Computed values

When Li$_{16}$Sb$_{2}$N$_{8}$O (R$\bar{3}$, #148) is calculated with SevenNet-l3i5 (machine-learned potential), the cell volume (hexagonal axes) is 808.1 Å³, the number of formula units Z is 3 and the volume per atom is 9.977 Å³.
When sulvanite-type Cu3VTe4 (P-43m) is calculated with r2SCAN+rVV10, the cell volume (Z = 1) is 200.5 Å³ and the volume per atom is 25.06 Å³.
We ran HSE06 on Mo$_{2}$TiSb (P4$_{2}$/mmc, #131) and found that its cell volume (8 atoms) is 130.6 Å³.
We ran PBEsol on AgLiTl$_{2}$IBrCl$_{2}$ (Pmm2, #25) and found that its cell volume (8 atoms) is 227.6 Å³.